Compound	Space group	Functional	Result
ErSi	Cmcm	MS2	unit cell volume 163.1 Å³; number of formula units Z 4; volume per atom 20.39 Å³
cubic Ti3Zn3N	Fd-3m	r²SCAN+rVV10	unit-cell volume (Z = 16) 1468 Å³; volume per atom 13.11 Å³
orthorhombic Ta2NbWRu2	Cmmm	DFT (PBEsol)	unit cell volume 189.6 Å³; number of atoms in the cell 12; volume per atom 15.80 Å³
rhombohedral BeTiO3	R-3	r²SCANh	unit cell volume (hexagonal axes, 30 atoms) 286.5 Å³
tetragonal Ir3Be5Si	I4mm	r2SCAN meta-GGA	cell volume (18 atoms) 189.5 Å³
Ca2AgZn3Ge4	P-4m2	r2SCAN meta-GGA	volume of the unit cell 194.8 Å³; number of formula units Z 1
monoclinic AgCoF5	C2/c	r2SCAN meta-GGA	unit-cell volume (Z = 4) 383.3 Å³
hexagonal BaSn2	P6/mmm	r2SCAN meta-GGA	cell volume 108.2 Å³; number of formula units Z 1
monoclinic Sc2GaAl3N6	C2/m	DFT (PBE)	unit-cell volume (24 atoms) 236.1 Å³
antiperovskite Sm3SnN	-	r2SCAN meta-GGA	cell volume 118.6 Å³; number of atoms in the cell 5; volume per atom 23.71 Å³
cubic Fr2ScInI6	Fm-3m	r2SCAN meta-GGA	unit cell volume 1904 Å³; number of atoms in the cell 40; volume per atom 47.60 Å³
cubic TiW	Pm-3m	TM	unit cell volume 31.58 Å³; number of atoms in the cell 2; volume per atom 15.79 Å³
Zn2GeSiN4	Pc	PET-MAD-S 1.6+D3(BJ) (machine-learned potential)	unit cell volume 171.0 Å³; number of atoms in the cell 16
hexagonal Sc2TiZn6	P6/mmm	DFT (PBEsol)	volume of the unit cell (Z = 1) 143.1 Å³
inverse spinel MgFe2O4	Imma	AM05	unit cell volume (28 atoms) 284.8 Å³
rhombohedral LaBiAl2O6	R32	optB88-vdW	volume of the conventional unit cell (hexagonal axes, 30 atoms) 335.6 Å³; volume per atom 11.19 Å³
orthorhombic SnSi5	Imm2	DFT (PBEsol)	volume of the unit cell (Z = 2) 265.2 Å³
Hf2VW3	P4/mmm	MACE-MPA-0 (machine-learned potential)	unit cell volume (Z = 1) 104.9 Å³
SnGe	P63mc	GFN1-xTB (tight binding)	volume of the conventional unit cell 113.1 Å³; number of atoms in the cell 4; volume per atom 28.27 Å³
monoclinic VO2F	Cc	r2SCAN meta-GGA	cell volume (Z = 4) 194.2 Å³
MgVCoRu	F-43m	r2SCAN meta-GGA	unit-cell volume (Z = 4) 207.4 Å³
Ba2SiO4	P21/m	OFR2	volume of the conventional unit cell 238.0 Å³; number of formula units Z 2
cubic KAlO2	-	DFT-LDA	cell volume V 497.2 Å³; number of formula units Z 8
Nowotny chimney-ladder Mn15Si26	-	BLYP	volume of the unit cell (Z = 4) 2055 Å³
monoclinic Ti2WSi6	C2/m	DFT (PBEsol)	volume of the unit cell 246.7 Å³; number of atoms in the cell 18
rock-salt PbTe	Fm-3m	DFT-LDA	volume of the conventional unit cell (Z = 4) 257.7 Å³
orthorhombic InBiS3	Pnma	r2SCAN meta-GGA	cell volume (Z = 4) 490.6 Å³
monoclinic Ca2FeIrO6	P21/c	r²SCANh	cell volume V (20 atoms) 225.4 Å³
cubic K3ScI6	Fm-3m	DFT (PBE)	unit-cell volume 1925 Å³; number of formula units Z 4
orthorhombic RbAgNa2SeS	Imm2	vdW-DF2	cell volume (24 atoms) 672.2 Å³
V10Os	C2/m	DFT (PBEsol)	unit cell volume 285.1 Å³; number of formula units Z 2
TaIr2	Cmcm	r2SCAN meta-GGA	unit-cell volume (Z = 4) 184.0 Å³; volume per atom 15.33 Å³